Computed values

Within r²SCAN, tetragonal Al4La (I4/mmm) is found to have a total spin moment per formula unit of 0.00 μB.
Within r2SCAN+rVV10, monoclinic Cl15Eu8F (P21/m) (remark: the magnetic order is undecided) is found to have a magnetic moment of 56.00 μB per formula unit.